Compound	Space group	Case	Theory	Remark	Result
Al11O15N	P1, No. 1	(001) slab	r2SCAN+rVV10	may be polar	surface energy 1.9 J/m2
Mg2Ge	P4/nmm	-	r²SCAN	-	interband ε2 (3 eV) 20; interband ε2 (5 eV) 6.1